First-principles data

r2SCAN predicts that Cs₅As₃O₁₀ (#92) has a total spin moment of 0.00 μB/formula unit.